the W2IrGaY2O12 (001) surface [P21] (on: cation) was studied in r²SCAN (remark: with the H2O split), where its adsorption energy of H2O on a metal or metalloid ion equals -2.29 eV.
Within r2SCAN+U, the (010) surface of Li4Ni3Fe3Sn2O16 [Cm] (remark: with the H2O split) is found to have an adsorption energy of H2O on a metal or metalloid ion of -2.79 eV.
The (110) surface of MnGeO4 [Cmmm] (on: cation) was studied in r²SCAN (remark: with the H2O split), where its adsorption energy of H2O on a metal or metalloid ion equals -1.73 eV and its adsorption energy of H2O on a metal or metalloid ion less that of NH3 equals -0.33 eV.